Simulation summary

At the r2SCAN+U+rVV10 level, Tl5MnBr8 [#5] shows a sizes of spin moments (with spin-orbit coupling, Mn) of 4.50 μB.
According to r2SCAN+U+rVV10, CsTl2CuCl5 [#97] has a sizes of spin moments (with spin-orbit coupling, Cu) of 0.55 μB.